First-principles data

In2AlBSb4 in Cm, #8 by r²SCAN → unit cell volume (Z = 2) 466.2 Å³, volume per atom 29.14 Å³
LuZrRu2 in Fm-3m, #225 by PET-OMAD-S (machine-learned potential) → unit-cell volume 275.3 Å³, number of formula units Z 4, volume per atom 17.21 Å³